Simulation summary

## HfZr₃CN₃ [#99]
r²SCAN+SOC results
V/N: 12.2 Å^3/atom

## InRuLa [#12]
DFT-r2SCAN results
ratio of absorption cross-section to particle volume for a small sphere suspended in water at wavelengths of 400 to 700 nm: 14 μm²/μm³
ratio of absorption cross-section to particle volume for a small sphere suspended in water at wavelengths of 700 to 1350 nm: 4.1 μm²/μm³

## LaMn2Si2C [P4/mmm], spins ferromagnetic
DFT-PBEsol results
formation energy: -0.54 eV per atom

## Ag4Bi2O5 [Pnna], at 300 K
DFT-r2SCAN results
median free path ℓ of the phonons that carry heat: 8.4 nm
median phonon group velocity (heat-carrying modes): 1.4 km s⁻¹
median heat-carrier lifetime: 5.8 ps

## Nb4N5 [I4/m]
DFT-r2SCAN results
Tc (μ* = 0.10): 18 K
Tc (μ* = 0.16): 14 K

## β-acetonitrile (C2H3N) [Cmc21], at 2 GPa
HSE12 results
calculated minimum vertical band gap: 8.543 eV
mh* (harmonic average over directions): 1.496 m₀

## Al₂Pt₃PdY₂ [#156]
DFT-r2SCAN results
formation energy: -1.20 eV per atom

## Sn₃Se₄ [#12]
DFT-HSE06 results
density of states within about 0.2 eV of the Fermi energy: 0.335 states/eV per atom

## Co₂Fe [#123]
DFT-r2SCAN results
remark: metallic, and in good metals electrons carry most of the heat
Pugh ratio (K/G): 1.75
longitudinal wave speed cL: 6.43 km s⁻¹
speed of sound (transverse waves): 3.66 km s⁻¹
Debye sound velocity vD: 4.07 km s⁻¹
Debye temperature (ΘD): 541 K
minimum lattice thermal conductivity κ_min: 1.5 W/m·K

## Ba2As [Cmc21]
DFT-HSE06 results
calculated bandgap: 0.42 eV

## HgMgAg₂Cl₆ [#146]
r²SCAN shifted to the HSE06 gap results
ordinary refractive index at 589 nm: 2.03
refractive index nc at 589 nm: 1.97

## Cr₂La₂C₃ [#12]
WC results
V/N: 14.9 Å^3/atom

## SnSc₆P₂Se₃ [#12]
DFT-r2SCAN results
DOS at EF with SOC: 0.38 per eV per atom

## CdAuAg₃ [#8], (111) surface plane
DFT-r2SCAN results
surface formation energy: 0.87 J/m²

## AlZrSb₂ [#38]
DFT-PBEsol results
lowest ω_opt(Γ) (< 0 if imaginary): 86.02 cm⁻¹
dimensionless electron–phonon coupling λel-ph: 0.282
300 K electron mean free path: 12.68 nm

## CuBS₂ [#29], wavelength: 343, thickness: 2000, diameter: 80, bias: 5, gap: HSE06, bands: semilocal
AMSET (on r²SCAN's bands) results
electron mobility in the photodiode: 436.2 cm²/Vs
hole mobility in the photodiode: 185.9 cm²/Vs

## GaCu₂SeS₂ [#9]
DFT-r2SCAN results
plasma energy: 2.62 eV
rms electron group velocity at EF: 3.27 ×10⁵ m/s
electrical resistivity times electron MFP: 25.1 ×10⁻¹⁶ Ω m²
ħω_p,min: 2.23 eV
ωp,max: 3.09 eV
ρλ product along the best axis: 18.1 ×10⁻¹⁶ Ω m²

## Ag6Cu [R-3], neutral Ne interstitial, 28-atom cell, Cu-rich
DFT-PBEsol results
formation enthalpy: 4.36 eV

## Ti₂ZrHfN₄ [#10]
DFT-r2SCAN results
average QTAIM atomic volume of Hf: 10.6 Å3
average QTAIM atomic volume of Zr: 10.9 Å3
average QTAIM atomic volume of Ti: 8.2 Å3
average QTAIM atomic volume of N: 11.9 Å3

## Y3Ge2 [P4/mbm]
optB86b-vdW results
formation energy ΔEcp relative to the most competing phases: 59 meV atom⁻¹
DOS(EF): 0.91 per eV per atom

## UDy₃Rb₃S₈ [#166]
r²SCAN+rVV10 results
formation energy: -2.10 eV per atom

## Rh₃Mn₂Sb [#164], +3% biaxial strain in the (0001) plane
DFT (LDA) results
density of states within about 0.2 eV of the Fermi energy: 0.641 states/eV per atom
spin polarization near EF: -8.54 %
largest atomic spin magnetic moment: 3.907 μ_B

## Ge₆As₁₉Se₇₅ glass
r²SCAN with HSE06's shift results
remark: a learned potential made the glass
n (λ = 1550 nm): 2.672

## La5Mg2Ru3 [I213]
DFT-r2SCAN results
interband ε2 at 0.5 eV: 64
interband ε2 at 0.75 eV: 45
interband ε2 at 1 eV: 36
interband ε2 at 1.25 eV: 30
interband ε2 at 1.5 eV: 33
interband ε2 at 2 eV: 26